tr3-CaSi2; MACE-MPA-0 (machine-learned potential); Hill-averaged shear modulus G_H 44.88 GPa; aggregate Young's modulus Y (VRH) 111.5 GPa; C11 131.2 GPa; C12 47.77 GPa; C13 30.70 GPa; C33 167.2 GPa
Zr6Mo [R-3]; PET-OMat-S (machine-learned potential); Hill-averaged shear modulus G_H 10.62 GPa; aggregate Young's modulus Y (VRH) 30.62 GPa; C11 115.4 GPa; C12 82.31 GPa; C13 66.81 GPa; C33 131.1 GPa
Mg2Hf2Ti [I4/mmm]; MACE-MPA-0 (machine-learned potential); Hill-averaged shear modulus G_H 33.04 GPa; aggregate Young's modulus Y (VRH) 85.03 GPa; C11 138.3 GPa; C12 17.71 GPa; C13 52.54 GPa; C33 80.55 GPa
ordered Ba0.5Sr0.5CaSn [Pmn21]; PET-MAD-S 1.6 (machine-learned potential); Hill-averaged shear modulus G_H 17.96 GPa; aggregate Young's modulus Y (VRH) 45.01 GPa; highest Γ-point phonon frequency of the simulation cell 180.2 cm⁻¹; E_mix (ref. BaCaSn and SrCaSn, both Pnma) 3.776 meV/atom; ν_H 0.253; isotropic aggregate V_P 3.635 km s⁻¹
FePS [P21/c]; PET-OMat-S (machine-learned potential); Hill-averaged shear modulus G_H 136.7 GPa; aggregate Young's modulus Y (VRH) 318.2 GPa; ν_H 0.164; isotropic aggregate V_P 8.256 km s⁻¹; transverse wave speed c_T in a polycrystalline solid 5.234 km s⁻¹; elastic-constant Debye temperature T_D 725.4 K
MnAu9Ni2 [P4/mmm]; PET-OMat-S (machine-learned potential); Hill-averaged shear modulus G_H 22.05 GPa; aggregate Young's modulus Y (VRH) 62.80 GPa; C11 153.7 GPa; C12 125.6 GPa; C13 130.4 GPa; C33 155.2 GPa
Co7Ag [Fm-3m]; MACE-MPA-0 (machine-learned potential); Hill-averaged shear modulus G_H 87.82 GPa; aggregate Young's modulus Y (VRH) 226.8 GPa; C11 252.8 GPa; C12 145.4 GPa; C44 122.1 GPa; ν_H 0.291
LiCu3 [Pm-3m]; DFT-PBEsol; Hill-averaged shear modulus G_H 44.55 GPa; aggregate Young's modulus Y (VRH) 118.0 GPa; C11 140.3 GPa; C12 97.32 GPa; C44 72.24 GPa; ν_H 0.324
CuSn2 [Fm-3m]; DFT-HSE06; Hill-averaged shear modulus G_H 11.89 GPa; aggregate Young's modulus Y (VRH) 33.68 GPa; C11 104.5 GPa; C12 47.60 GPa; C44 6.02 GPa; ν_H 0.416
LuCuSnS3 [P21/m]; SevenNet-l3i5 (machine-learned potential); Hill-averaged shear modulus G_H 17.37 GPa; aggregate Young's modulus Y (VRH) 45.69 GPa; ν_H 0.315; isotropic aggregate V_P 3.297 km s⁻¹; transverse wave speed c_T in a polycrystalline solid 1.712 km s⁻¹; elastic-constant Debye temperature T_D 206.2 K
Fe2Pt2NiAuCu2 [P-4m2], 1 + 1 superlattice; SevenNet-l3i5 (machine-learned potential); Hill-averaged shear modulus G_H 49.43 GPa; aggregate Young's modulus Y (VRH) 134.7 GPa; ν_H 0.362; isotropic aggregate V_P 4.134 km s⁻¹; transverse wave speed c_T in a polycrystalline solid 1.921 km s⁻¹; elastic-constant Debye temperature T_D 269.1 K
Ga3AlAsSb3 [Pmm2]; DFT-PBEsol; Hill-averaged shear modulus G_H 32.99 GPa; aggregate Young's modulus Y (VRH) 82.70 GPa; ν_H 0.253; Vickers hardness (empirical model) 4.982 GPa; isotropic aggregate V_P 4.387 km s⁻¹
SrLaZnNbO6 [P1]; MACE-MPA-0 (machine-learned potential); Hill-averaged shear modulus G_H 49.17 GPa; aggregate Young's modulus Y (VRH) 131.0 GPa; ν_H 0.332; isotropic aggregate V_P 5.710 km s⁻¹; transverse wave speed c_T in a polycrystalline solid 2.863 km s⁻¹; elastic-constant Debye temperature T_D 403.4 K
Cs4IrS4 [C2/m]; MACE-MPA-0 (machine-learned potential) (remark: not the ground state); Hill-averaged shear modulus G_H 6.91 GPa; aggregate Young's modulus Y (VRH) 18.52 GPa; ν_H 0.340; isotropic aggregate V_P 2.599 km s⁻¹; transverse wave speed c_T in a polycrystalline solid 1.280 km s⁻¹; elastic-constant Debye temperature T_D 128.1 K
Sc6GeTe5 [C2/m]; PET-OMat-S (machine-learned potential); Hill-averaged shear modulus G_H 29.12 GPa; aggregate Young's modulus Y (VRH) 74.90 GPa; highest Γ-point phonon frequency of the simulation cell 252.6 cm⁻¹; ν_H 0.286; isotropic aggregate V_P 4.240 km s⁻¹; transverse wave speed c_T in a polycrystalline solid 2.321 km s⁻¹
half-Heusler TiRhSb [F-43m]; PET-OMat-S (machine-learned potential); Hill-averaged shear modulus G_H 49.94 GPa; aggregate Young's modulus Y (VRH) 134.7 GPa; C11 206.4 GPa; C12 119.8 GPa; C44 54.91 GPa; ν_H 0.349